Computed values

Experiment gives Rh2Si (Pnma) a melting point of 1650 °C. At the PET-MAD, by thermodynamic integration level, the rhodium silicide Rh$_{2}$Si [No. 62] shows a melting point by a universal potential of 1824 K, a heat of fusion by a universal potential of 68.1 kJ/mol and a change of volume on melting by a universal potential of 5.5 %.

At the r2SCAN level, the zirconium copper antimonide Zr$_{6}$CuSb$_{2}$ [No. 189] shows an energy above hull of 0.0 meV/atom, a cohesive energy of 5.37 eV/atom, a states at Fermi level of 0.77 per eV per atom, an unenhanced Sommerfeld coefficient of 16.29 mJ/(mol K²), a density of 7.28 g/cm³ and a formation energy with spin-orbit coupling of -0.580 eV/atom.

At the r2SCAN level, Th3Pt4Al4 [Immm] shows an energy above hull of 0.0 meV/atom, a cohesive energy of 6.19 eV/atom, a states at Fermi level of 0.58 per eV per atom, an unenhanced Sommerfeld coefficient of 15.1 mJ/(mol K²), a density of 11.92 g/cm³ and a formation energy with spin-orbit coupling of -1.201 eV/atom.

According to r2SCAN, intermetallic HfIn$_{3}$ [No. 139] has an energy above hull of 41 meV/atom, a cohesive energy of 3.57 eV/atom, a states at Fermi level of 0.30 per eV per atom, an unenhanced Sommerfeld coefficient of 2.80 mJ/(mol K²), a density of 9.85 g/cm³ and a formation energy with spin-orbit coupling of -0.182 eV/atom.